First-principles data

Ca2Sn3O8 (C2/m, no. 12) was studied in r²SCAN, where its mean distance from Ca to its 6 nearest neighbours equals 2.403 Å.